Calculated properties

CrMoS4Cl (P4/nmm) by r²SCAN+rVV10 → unit cell volume 340.4 Å³, number of atoms in the cell 14
L12 Co3Ta by PBE → unit cell volume 48.27 Å³, number of formula units Z 1
ThCr2Si2-type Pd2BaAs2 (I4/mmm) by HSE06 → unit cell volume 208.9 Å³, number of formula units Z 2
monoclinic CuBaBSe3 (C2/m) by r2SCAN → unit cell volume (Z = 4) 602.0 Å³, volume per atom 25.08 Å³
tetragonal Cu-Ag compound Cu5Ag3 (I4/mmm) by EAM (force field) → unit cell volume (16 atoms) 224.2 Å³
hexagonal Mg-Pd-Ag compound MgPdAg (P63/mmc) by r2SCAN → unit cell volume (Z = 2) 98.70 Å³
cubic rubidium tantalum niobium oxide (Rb4Ta3NbO12) (Im-3m) by r2SCAN → unit cell volume (40 atoms) 527.2 Å³, volume per atom 13.18 Å³
rhombohedral radium actinium sulfide (RaAcS2) (R-3m) by r2SCAN → unit cell volume (hexagonal axes, 12 atoms) 380.5 Å³, volume per atom 31.71 Å³
monoclinic W-Ta compound W7Ta (C2/m) by GFN1-xTB (tight binding) → unit cell volume 265.4 Å³, number of formula units Z 2
rhombohedral Mg-Hf compound Mg3Hf2 (R-3m) by r2SCAN → unit cell volume (hexagonal axes, Z = 3) 340.1 Å³
NaBiO2 (C2/c) by PBE → unit cell volume 257.5 Å³, number of atoms in the cell 16, volume per atom 16.09 Å³
orthorhombic cadmium gadolinium nickel germanide (CdGdNiGe2) (F222) by PBEsol → unit cell volume (Z = 4) 362.0 Å³, volume per atom 18.10 Å³
tetragonal SnTaSc2Ba4O12 (I4/mmm) by PBEsol → unit cell volume (40 atoms) 557.7 Å³
monoclinic thallium copper mercury oxide (Tl4CuHgO4) (C2/c) by r²SCAN+rVV10 → unit cell volume (Z = 4) 869.6 Å³
CoRuO4 (Cmmm) by r2SCAN → unit cell volume 113.6 Å³, number of formula units Z 2, volume per atom 9.470 Å³
trigonal calcium rhodium platinum oxide (CaRhPtO6) (P312) by optB88-vdW → unit cell volume 116.0 Å³, number of formula units Z 1
D022 VPd3 (I4/mmm) by r2SCAN → unit cell volume (8 atoms) 115.7 Å³, volume per atom 14.46 Å³
tetragonal strontium hafnium niobium oxide (Sr2HfNbO6) (P4/mmm) by PBE → unit cell volume (Z = 1) 138.3 Å³, volume per atom 13.83 Å³
monoclinic AlIn3P2As2 (C2) by PET-OMAD-S (machine-learned potential) → unit cell volume 405.3 Å³, number of formula units Z 2, volume per atom 25.33 Å³
orthorhombic lanthanum platinum germanide (La3Pt2Ge5) (Cmcm) by r2SCAN → unit cell volume 897.6 Å³, number of atoms in the cell 40
orthorhombic Hg5SSe3Te (Imm2) by Stillinger-Weber (force field) → unit cell volume (20 atoms) 570.4 Å³
SiGa (I-4m2) by r²SCAN+rVV10 → unit cell volume 66.68 Å³, number of atoms in the cell 4
trigonal ordered Sn0.75Ge0.25Se2 (P-3m1) by PET-MAD-S 1.6+D3(BJ) (machine-learned potential) → unit cell volume 303.3 Å³, number of atoms in the cell 12
Ba4SrFeW2O12 (C2/m) by r²SCAN+U → unit cell volume 593.2 Å³, number of atoms in the cell 40, volume per atom 14.83 Å³
Rb2Bi2US6 (C2/m) by r²SCAN+rVV10 → unit cell volume 669.0 Å³, number of atoms in the cell 22, volume per atom 30.41 Å³
rhombohedral cesium lanthanum uranium selenide (Cs4LaU3Se8) (R-3m) by r²SCAN+rVV10 → unit cell volume (hexagonal axes, Z = 3) 1655 Å³, volume per atom 34.47 Å³
Sb2S (R-3m) by r²SCAN+rVV10 → unit cell volume (hexagonal axes) 318.6 Å³, number of formula units Z 3, volume per atom 35.40 Å³
hexagonal lithium strontium phosphide (LiSrP) (P-6m2) by r²SCAN+rVV10 → unit cell volume 66.81 Å³, number of formula units Z 1
tetragonal CdBeGeO4 (I-4) by TM → unit cell volume (14 atoms) 167.7 Å³
tetragonal Ni-Zn-Al compound NiZnAl4 (I422) by PBEsol → unit cell volume (12 atoms) 175.1 Å³
trigonal manganese iron scandium oxide (MnFeSc2O6) (P321) by r²SCAN+U → unit cell volume (Z = 3) 332.4 Å³
Ti3NbCN3 (P4/mmm) by r²SCAN+SOC → unit cell volume 79.81 Å³, number of atoms in the cell 8, volume per atom 9.976 Å³